Computed values

Tl2VCl5 (P4/mmm) was studied in r²SCAN+U+rVV10, where its electron density of states mass equals 7.3 m_e, its effective density of conduction states at 300 K equals 4.9e+20 per cm³, its distance to the next conduction band of its spin equals 1.11 eV, its hole mass equals 5.8 m_e, its hole density of states mass equals 8.2 m_e and its effective density of valence states at 300 K equals 5.8e+20 per cm³.
Rh5Zn (P4/mmm) was studied in r2SCAN meta-GGA, where its volume equals 14 Å³/atom.
Within r2SCAN meta-GGA, Y4Pd2In5 (P2/m) is found to have a resistivity times mean free path along worst axis of 28.4 ×10⁻¹⁶ Ω m².
Within r²SCAN+rVV10, Ca8AsP3Br4 (R-3m) is found to have an electrons per atom (filled shells, Br 4p) of 5.7 and a band centre from the valence band top (filled shells, Br 4p) of -4.55 eV.
Within r2SCAN meta-GGA, Nb7Ru (I4/mmm) is found to have a permittivity at 633 nm (ε1) of -6.0 and a permittivity at 633 nm (ε2) of 29.
MgHgZn2S4 (I-4) was studied in r2SCAN meta-GGA, where its electronic permittivity by r2SCAN equals 5.54.
Within r²SCAN+rVV10, the (0001) surface of InIrSe3 (R-3) (ending in half a plane of In over 3 Se) is found to have a tensile surface stress averaged over directions of 0.3 N/m.
BaRuGe3 (I4mm) was studied in r2SCAN meta-GGA, where its resistivity times mean free path along worst axis equals 23.0 ×10⁻¹⁶ Ω m².